Simulation summary

1. TiSeF₈ in P2₁/c, no. 14: r²SCAN cell volume (40 atoms) 604.8 Å³